Calculated properties

With r2SCAN, we obtain for LiPdCu [Cmmm] a total magnetic moment of 0.00 μB/formula unit. With r2SCAN, we obtain for InAlS3 [P6_1] a total magnetic moment of 0.00 μB/formula unit. With r2SCAN, we obtain for Ti2Nb3Ni4Ir11 [P4/mmm] a total magnetic moment of 1.51 μB/formula unit. Calculations on Cu3BrCl3 [P6_3/m] with r2SCAN+rVV10 yield a total magnetic moment of 0.40 μB/formula unit. Calculations on Ir2Ni [P-3m1] with rMS-RPBEl yield a total magnetic moment of 0.37 μB/formula unit. With r2SCAN+rVV10, we obtain for TlDy2InSe4 [R-3m] (remark: 4f moments left out) a total magnetic moment of 0.00 μB/formula unit. Calculations on CoTlFeO4 [Pnma] with PBE+U (remark: another spin order may be lower) yield a total magnetic moment of 2.00 μB/formula unit. With r2SCAN+rVV10, we obtain for Ba2ZnO2Br2 [C2/m] a total magnetic moment of 0.00 μB/formula unit. Calculations on Cu3TaO4 [R-3] with r2SCAN yield a total magnetic moment of 0.00 μB/formula unit. With SCAN, we obtain for LiNiO2 [C2/m] (remark: other calculations of this phase find no net moment) a total magnetic moment of 1.0 μB/formula unit. Calculations on MgCdSb4 [P21] with r2SCAN+rVV10 yield a total magnetic moment of 0.00 μB/formula unit. With r2SCAN, we obtain for Zr2Nb3Cd5 [Amm2] a total magnetic moment of 0.00 μB/formula unit. With r2SCAN, we obtain for InGaO2 [R-3m] a total magnetic moment of 0.00 μB/formula unit. Calculations on Cu3TaNbO8 [P1] with r2SCAN+U yield a total magnetic moment of 0.00 μB/formula unit. Calculations on Tl2PbI4 [Cmmm] with r2SCAN+rVV10 yield a total magnetic moment of 0.00 μB/formula unit. With r2SCAN, we obtain for AgInTe2 [Fd-3m] a total magnetic moment of 0.00 μB/formula unit. Calculations on Fe5IrCo8 [Amm2] with PBEsol (remark: another spin order may be lower) yield a total magnetic moment of 24.32 μB/formula unit. With r2SCAN+rVV10, we obtain for CsErO2 [P6_3/mmc] (remark: 4f moments left out) a total magnetic moment of 0.00 μB/formula unit. Calculations on K2CaGe2Te2O12 [P-3] with HSE06+D3 yield a total magnetic moment of 0.00 μB/formula unit. With HSE06, we obtain for Fe2VO5 [C2/c] a total magnetic moment of 0.00 μB/formula unit. With r2SCAN+rVV10, we obtain for BaB2O4 [P2_1/c] a total magnetic moment of 0.00 μB/formula unit. With LAK, we obtain for Pb2FeWO6 [Fm-3m] a total magnetic moment of 4.0 μB/formula unit. Calculations on Ti3Nb2B4C4 [R-3m] with PBEsol yield a total magnetic moment of 0.00 μB/formula unit. With HSE06+D3, we obtain for KLiPbO2 [Cm] a total magnetic moment of 0.00 μB/formula unit. Calculations on Sc3As [Pnma] with r2SCAN yield a total magnetic moment of 0.00 μB/formula unit. Calculations on melanotekite (Pb2Fe2Si2O9) with r2SCAN+U yield a total magnetic moment of 0.00 μB/formula unit. Calculations on MnNi3PtCu [C2] with r2SCAN yield a total magnetic moment of 6.05 μB/formula unit. Calculations on Heusler Au2HfIn with r2SCAN yield a total magnetic moment of 0.00 μB/formula unit. With r2SCAN+U, we obtain for NiCr2GeO6 [R3] a total magnetic moment of 2.0 μB/formula unit. With PBEsol, we obtain for TiCoRuAl [F-43m] a total magnetic moment of 0.00 μB/formula unit. Calculations on Hf3Ir2Si3 [Cmcm] with PBE yield a total magnetic moment of 0.00 μB/formula unit. With r2SCAN+U, we obtain for RbCoO2 [P2_12_12_1] a total magnetic moment of 0.00 μB/formula unit.